Computed values

Calculations on hexagonal sodium bismuthide in #194 with r²SCAN + spin-orbit coupling (remark: The undoped crystal's own electrons and holes change the coefficient by 10 μV/K or more up to 10¹⁹ per cm³ at 300 K, up to 10²⁰ at 600 K and up to 10²⁰ at 900 K, and the second set's often at heavier doping and lower temperature too. Those values, of which some even have their sign reversed, hang on the gap, and on giving electrons and holes the same relaxation time. r2SCAN can close a real gap) yield an intrinsic carrier density at 300 K of 1.3e+18 cm⁻³, an intrinsic carrier density at 600 K of 5.1e+18 cm⁻³ and an intrinsic carrier density at 900 K of 1.2e+19 cm⁻³.